First-principles data

When monoclinic Cl4CsMnTl in P21/m, No. 11 is calculated with r2SCAN+U+rVV10, the avg. Bader vol. (Cs) is 38.2 Å^3, the avg. Bader vol. (Tl) is 30.5 Å^3, the avg. Bader vol. (Mn) is 13.2 Å^3 and the avg. Bader vol. (Cl) is 33.1 Å^3. When Si3C2Ge in C222 is calculated with r2SCAN, the formation energy is 0.21 eV per atom. We ran r2SCAN on tetragonal Al4Pd5Ta in P4/mmm, No. 123 and found that its plasma frequency is 6.49 eV, its vF,rms is 7.43 ×10⁵ m/s, its interconnect figure of merit ρλ is 9.04 ×10⁻¹⁶ Ω m², its smallest principal plasma frequency is 5.50 eV, its maximum plasma frequency is 6.93 eV and its best-axis ρλ is 7.79 ×10⁻¹⁶ Ω m². We ran r2SCAN on rhombohedral Mg2O8Pt3 in R-3m, No. 166 and found that its total magnetic moment per atom is 0.00 μB per atom. We ran r2SCAN on monoclinic BaCuP3Si2 in P21/m, No. 11 (at 300 kelvin) and found that its 100 × F_cubic/F_harmonic at classical thermal displacements is 19, its percentage contribution of four-phonon processes to the scattering of heat-carrying phonons is 15 and its percentage of lattice thermal conductivity from wave-like tunnelling is 5. We ran r2SCAN+rVV10 on rhombohedral La2RuSi in R3m, No. 160 and found that its shortest Ru–Si bond length is 2.43 Å, its shortest La–Ru bond length is 3.06 Å and its shortest La–Si bond length is 3.08 Å. When amorphous 86.4HfO2–8La2O3–5.7Al2O3 (mol%) is calculated with r2SCAN+rVV10 (remark: a learned potential made the glass; this method failed its lab check; its conductivities tend to be low), the κAF at 600 K is 0.947 W/m·K. We ran PBEsol on monoclinic BaCaPd in P21/m, No. 11 and found that its electronic density of states near the Fermi level (within about 0.2 eV) is 0.503 states/eV per atom, its modulus of rigidity (Hill average) is 9.68 GPa, its Young's modulus (Voigt–Reuss–Hill average) is 25.02 GPa, its Poisson's ratio (Voigt–Reuss–Hill average) is 0.292, its longitudinal acoustic velocity (polycrystalline average) is 2.727 km s⁻¹ and its vt (polycrystal) is 1.479 km s⁻¹. When rhombohedral B2O6SrZr in R-3, No. 148 (temperature: 300) is calculated with HSE06, the HSE06 κph(300 K) along the crystallographic c axis from the Peierls–Boltzmann equation is 3.52 W/m·K. When N incorporated on the S sublattice (N_S) in rhombohedral hafnium disulphide (HfS2) in R-3m, No. 166 (Wyckoff position 6c at (0, 0, 0.21), growth conditions giving the defect its lowest formation energy) is calculated with r2SCAN+rVV10 with HSE06 band edges (remark: further charges may be stable), the E_form (EF at midgap) is 1.16 eV. When electrons in MgGa4O7 in C2/c is calculated with HSE06 with spin–orbit coupling, the Seebeck coefficient S at T = 300 K and doping concentration 1e+18 cm⁻³ is -354 μV/K, the Seebeck coefficient S at T = 300 K and doping concentration 1e+19 cm⁻³ is -169 μV/K and the Seebeck coefficient S at T = 300 K and doping concentration 1e+20 cm⁻³ is -48 μV/K. We ran r2SCAN on orthorhombic niobium oxytrifluoride (NbOF3) in P212121, No. 19 and found that its C11 is 50.4 GPa, its C12 is 21.8 GPa, its C13 is 11.5 GPa, its C22 is 76.7 GPa, its C23 is 27.7 GPa and its C33 is 73.9 GPa. When tetragonal GeHgK2Te4 in I-42m, No. 121 is calculated with r2SCAN+rVV10, the shortest Ge–Te bond length is 2.62 Å, the shortest Hg–Te bond length is 2.87 Å and the shortest K–Te bond length is 3.54 Å. When tetragonal Ba2CaO6Ru in I4/m, No. 87 is calculated with HSE06 (remark: not the ground state), the formation energy is -2.18 eV per atom. When rhombohedral Al3La2Pt in R-3m, No. 166 is calculated with MACE-MPA-0 (machine-learned potential), the lowest zone-center optical phonon frequency (negative if imaginary) is 65.95 cm⁻¹. We ran r2SCAN on Ni3RuGe2 in Pmc21 and found that its imaginary dielectric function ε2 (interband only) at 0.5 eV is 71, its imaginary dielectric function ε2 (interband only) at 0.75 eV is 55, its imaginary dielectric function ε2 (interband only) at 1 eV is 40, its imaginary dielectric function ε2 (interband only) at 1.25 eV is 35, its imaginary dielectric function ε2 (interband only) at 1.5 eV is 28 and its imaginary dielectric function ε2 (interband only) at 2 eV is 22. When F incorporated on the O sublattice adjacent to Ti incorporated on the Hf sublattice (F_O–Ti_Hf) in HZO (HfZrO4) in Pc, No. 7 (chemically ordered alloy) is calculated with r2SCAN, the minimum energy found with respect to the nearest pair for charge +1 and defect–defect distance 3.55 Å is 0.11 eV, the minimum energy found with respect to the nearest pair for charge +1 and defect–defect distance 3.74 Å is 0.19 eV, the minimum energy found with respect to the nearest pair for charge +1 and defect–defect distance 4.45 Å is 0.18 eV, the minimum energy found with respect to the nearest pair for charge +1 and defect–defect distance 4.74 Å is 0.19 eV, the minimum energy found with respect to the nearest pair for charge +1 and defect–defect distance 4.77 Å is 0.17 eV and the minimum energy found with respect to the nearest pair for charge +1 and defect–defect distance 4.81 Å is 0.18 eV. We ran r2SCAN on Nb12PdGa3 in Pmmm and found that its cell volume per atom is 17.2 Å3/atom. We ran r2SCAN with spin–orbit coupling on conduction-band electrons in rhombohedral magnesium sulphide (MgS) in R3m, No. 160 and found that its largest ratio of power factor to scattering time at 600 K is 13 ×10¹⁰ W/(m K² s) and its largest ratio of power factor to scattering time at 900 K is 23 ×10¹⁰ W/(m K² s). We ran r2SCAN+rVV10 with HSE06 band edges on the PbO(001)/Au(111) interface and found that its n-type barrier height is 1.06 eV. When a vanadium monovacancy (v_V) in orthorhombic Cu2RbS4V in Ama2, No. 40 (growth conditions giving the lowest defect formation energy) is calculated with r2SCAN with HSE06 band edges, the ΔEf(q = +2) with the Fermi energy at the VBM is 0.43 eV, the ΔEf(q = +1) with the Fermi energy at the VBM is 0.60 eV, the ΔEf(q = 0) with the Fermi energy at the VBM is 1.20 eV, the ΔEf(q = -1) with the Fermi energy at the VBM is 2.72 eV, the ΔEf(q = -3) with the Fermi energy at the VBM is 6.96 eV and the ΔEf(q = -4) with the Fermi energy at the VBM is 10.05 eV. When cubic CoInIrTi in F-43m, No. 216 is calculated with r2SCAN, the small-sphere absorption in water over the 400–700 nm range is 7.8 μm²/μm³ and the small-sphere absorption in water over the 700–1350 nm range is 3.9 μm²/μm³. We ran r2SCAN on monoclinic Ca2CuP2 in C2/m, No. 12 and found that its threshold photon energy ħω_ib for interband absorption is 0.94 eV, its total solar absorptance of an opaque surface is 64 %, its visible light transmittance of a 10 nm film is 37 %, its spectral extent of optical hyperbolicity is 0.00 eV and its average interband contribution to Im(ε) in the 800–2500 nm range is 2.3. When LaCu6Au6 in Immm is calculated with r2SCAN, the per-atom electron population of the occupied La(5d) states is 2.3, the normalized first moment of the occupied La 5d projected density of states about EF is -3.62 eV, the per-atom electron population of the occupied La(4f) states is 0.2, the normalized first moment of the occupied La 4f projected density of states about EF is -2.89 eV, the per-atom electron population of the occupied Cu(3d) states is 9.8 and the normalized first moment of the occupied Cu 3d projected density of states about EF is -2.71 eV. When orthorhombic H2SiSr3 in Cmcm, No. 63 is calculated with r2SCAN+rVV10, the energy above hull (E_hull) is 55 meV/atom, the crystal binding energy relative to isolated atoms is 3.08 eV per atom and the crystal density is 3.25 g/cc. We ran HSE06 on hexagonal O13Sr5V3 in P63/m, No. 176 and found that its theoretical Eg is 3.48 eV. We ran HSE06 on Mn3Si2Se6 in P-31c and found that its theoretical Eg is 2.18 eV. When GaAl4N2As3 in I-4m2 is calculated with r2SCAN, the cell volume per atom is 17.2 Å3/atom. We ran r2SCAN+rVV10 on cubic CaLa3P4 in Pm-3m, No. 221 and found that its position of the reflectivity dip is 620 nm and its reflectivity at the dip is 24 %. We ran LDA on tetragonal Mg2P4SiSn in I-4, No. 82 and found that its hole conductivity effective mass (directional harmonic mean) is 0.443 m_0, its modulus of rigidity (Hill average) is 30.06 GPa, its Young's modulus (Voigt–Reuss–Hill average) is 79.02 GPa, its Γ-point frequency of the computational cell's topmost phonon branch is 467.4 cm⁻¹, its formation energy referenced to the I-42d phases of MgSiP2 and MgSnP2 is 3.320 meV/atom and its Poisson's ratio (Voigt–Reuss–Hill average) is 0.314. We ran r2SCAN+rVV10 on rhombohedral Ba3S6Zr2 in R-3c, No. 167 and found that its imaginary dielectric function ε2 (interband only) at 0.5 eV is 24, its imaginary dielectric function ε2 (interband only) at 0.75 eV is 8.1, its imaginary dielectric function ε2 (interband only) at 1 eV is 3.3, its imaginary dielectric function ε2 (interband only) at 1.25 eV is 1.4, its imaginary dielectric function ε2 (interband only) at 1.5 eV is 0.76 and its imaginary dielectric function ε2 (interband only) at 2 eV is 0.58. We ran r2SCAN+rVV10 shifted to the HSE06 gap on PbCl2-type tin(II) chloride and found that its long-wavelength refractive index is 2.20, its high-frequency dielectric constant is 4.85, its refractive index at 589 nm is 2.30, its Δn(λ → ∞) is 0.093, its birefringence at 589 nm is 0.104 and its νd is 18.